Calculated properties

crystal	space group	case	functional	computed band gap [eV]
α-ScO(OH)	-	-	HSE	6.5
ZnSixGe1−xN2 (x = 0.75)	Pna2_1	random mixed crystal	HSE	4.6
Mn3FeSe6 (manganese iron selenide)	R3	-	HSE	0.0
TiNi4Ga3	P4/mmm	-	r²SCAN	0.0
CaGeF	R-3m	-	HSE	1.8
Ca2NiPt4Si3	P-4m2	-	HSE	0.0
C18H38Cl4CrO4Zn2	P-1	-	r2SCAN+rVV10	1.4
Ge2Te3	R-3m	-	HSE	0.0
YCo3Ti2N4 (yttrium cobalt titanium nitride)	P1	-	r²SCAN	0.0
Ba2HgS5 (barium mercury sulfide)	Pnma	-	HSE	2.7
LaIn2BiSe4 (lanthanum indium bismuth selenide)	P2/m	+2.4% biaxial strain in the (010) plane, other dimensions held	PBE0	1.3
CuZnSnO4 (copper zinc tin oxide)	Imma	-	HSE	3.0